- C8H18Cl2N2O2Zn [P-1]: r²SCAN with spin–orbit coupling r2SCAN gap with SOC 5.45 eV
- GaKTe3 [No. 1]: r²SCAN with spin–orbit coupling r2SCAN gap with SOC 1.41 eV